Computed values

According to r2SCAN+rVV10, the 121Sb Mössbauer spectrum of Sr$_{6}$SbAs$_{2}$I$_{3}$ (C2/m) has an antimony isomer shift referenced to InSb of 1.55 mm/s, a quadrupolar coupling constant at the Sb nucleus of -2.25 mm/s, a V$_{zz}$ at the Sb nucleus of 5.14 ×10²¹ V/m² and an asymmetry parameter η of the Sb EFG tensor of 0.01.

According to r2SCAN-L, HgCu$_{2}$GeS$_{3}$Te (Cm) has a ΔH$_{f}$ of -0.3 eV per atom.

At the r2SCAN+rVV10 level, Mg2CdCl6 (C2/m) shows a m$_{h}$ at 19° to [100] of 1.5 m0, a hole eff. mass (19° from ab-plane normal) of 2.9 m0 and a m*$_{h}$,b of 4.6 m0.

According to DFT-r2SCAN, SnAg$_{2}$La$_{5}$ (I4/mcm) has a total m$_{s}$ (with SOC) of 0.75 μB per formula unit.

According to DFT-r2SCAN, Sr2NiPdGa4 (Amm2) has a Sr 4d projected DOS at the Fermi level (states/eV per Sr atom) of 0.35, a Ni 3d projected DOS at the Fermi level (states/eV per Ni atom) of 0.43, a Pd 4d projected DOS at the Fermi level (states/eV per Pd atom) of 0.17, a Ga 4s projected DOS at the Fermi level (states/eV per Ga atom) of 0.045 and a Ga 4p projected DOS at the Fermi level (states/eV per Ga atom) of 0.39.

According to vdW-DF-C09, MgBa$_{2}$S$_{3}$ (P$\bar{3}$m1) has an electron effective mass of 0.42 m0.

At the DFT (LDA) level, the (010) facet of RuTi$_{3}$ (Immm) (6.7 Å thick film) shows a vacuum work function of 4.7 eV.

According to DFT-r2SCAN, TcCrPbO$_{6}$ (P312) has a distance to the convex hull of 79 meV atom⁻¹, a crystal binding energy relative to isolated atoms of 4.97 eV per atom, a calculated density of 6.40 g/cm3 and a formation energy per atom including spin-orbit coupling of -1.643 eV per atom.

At the DFT-r2SCAN level, CsHgScCl6 (P312) shows an electron effective mass of 1.10 m0.

According to DFT-r2SCAN, the (010) facet of ZrBaO$_{3}$ (Imma) (BaO-terminated, with ZrO$_{2}$ beneath, from the bulk band edges) has a surface electron affinity χ of 0.3 eV.

At the r2SCAN with HSE06 band edges level, Mg on Ga's site in AgGaGeS4 (I-4) (remark: further charges may be stable) shows a (0/-) CTL above the VBM of 0.56 eV and a (0/-) CTL below the CBM of 2.51 eV.

At the DFT-r2SCAN level, AuSnNb2S4 (P-3m1) shows an ε′(633 nm) of 6.2 and an ε″(633 nm) of 14.

At the r2SCAN+rVV10 level, K(H2S)(SH) (Cmc21) shows a d$_{NN}$(H–S) of 1.35 Å and a d$_{NN}$(K–S) of 3.24 Å.

According to r2SCAN+U, Ti$_{4}$Am$_{3}$YO$_{12}$ (P1) has a magnetization of 0.29 T and a spin polarization ratio at the Fermi level of 73 %.

According to DFT-r2SCAN, Au$_{5}$Ag$_{3}$V$_{2}$ (Amm2) (remark: doubtful: the cell and its end members may not have kept one structure) has an excess enthalpy over a mechanical mixture of I4/mmm VAu$_{4}$ and I4/mmm VAg$_{4}$ of -71.27 meV atom⁻¹.

At the HSE06 with spin–orbit coupling level, holes in CaB$_{4}$O$_{6}$F$_{2}$ (P$\bar{1}$) (remark: The holes are so heavy that they may hop rather than move in bands, which the calculation assumes) shows a (PF/τ)_max (300 K) of 9.4 ×10¹⁰ W/(m K² s), a (PF/τ)_max (600 K) of 7.8 ×10¹⁰ W/(m K² s) and a (PF/τ)_max (900 K) of 6.1 ×10¹⁰ W/(m K² s).

At the r2SCAN+U+rVV10 level, SnMoO2 (P2/c) shows an a-axis CTE at 300 K of 5.8 ppm/°C, an α$_{b}$ (300 K) of 0.4 ppm/°C and a linear thermal expansion coefficient along the c axis at 300 K of 13.0 ppm/°C.

According to HSE06 with spin–orbit coupling, holes in NH$_{4}$CsF$_{2}$ (Pnma) (remark: The holes are so heavy that they may hop rather than move in bands, which the calculation assumes) has a S at carrier concentration 1e+18 cm⁻³ and T = 300 K of 742 uV/K, a S at carrier concentration 1e+19 cm⁻³ and T = 300 K of 543 uV/K, a S at carrier concentration 1e+20 cm⁻³ and T = 300 K of 345 uV/K and a S at carrier concentration 1e+21 cm⁻³ and T = 300 K of 148 uV/K.

At the DFT-r2SCAN level, GaAgSrF$_{6}$ (P$\bar{3}$1c) shows a mean atoms-in-molecules (AIM) basin volume for Ag of 21.0 Å^3, a mean atoms-in-molecules (AIM) basin volume for Sr of 18.0 Å^3, a mean atoms-in-molecules (AIM) basin volume for Ga of 6.5 Å^3 and a mean atoms-in-molecules (AIM) basin volume for F of 14.3 Å^3.

According to r2SCAN+rVV10, C18H8F6N2 (P21/c) has a d$_{NN}$(C–H) of 1.08 Å, a d$_{NN}$(C–N) of 1.16 Å, a d$_{NN}$(C–F) of 1.34 Å and a smallest carbon–carbon separation d$_{min}$ of 1.37 Å.

At the DFT (LDA) level, the neutral phosphorus vacancy (next to 2 Ga and 2 In) in GaIn$_{3}$P$_{2}$As$_{2}$ (P$\bar{4}$m2) (vs. pure elements, 32 atoms/cell) (remark: doubtful: it includes the strain energy of another functional's geometry) shows a formation energy of 2.6 eV.

According to r2SCAN+rVV10, TlTe$_{2}$S$_{4}$ (C2) has a mean atoms-in-molecules (AIM) charge on Tl of 0.66 e, a mean atoms-in-molecules (AIM) charge on Te of 1.08 e and a mean atoms-in-molecules (AIM) charge on S of -0.70 e.

According to DFT (LDA), SnPtS4 (C2/m) has a theoretical E$_{gap}$ of 0.9 eV.

According to r2SCAN+rVV10, TiO$_{2}$-HfO$_{2}$-Y$_{2}$O$_{3}$ glass (26.3 mol% HfO$_{2}$ and 5.3 mol% Y$_{2}$O$_{3}$, balance TiO$_{2}$) (remark: a learned potential made the glass) has a mass density (ρ) of 5.549 g/cm3, an elastic modulus of 126.541 GPa, a mean cation coordination number of 5.970, a mean nearest-neighbour bond distance of 2.030 Å and an energy of formation of -3.473 eV per atom.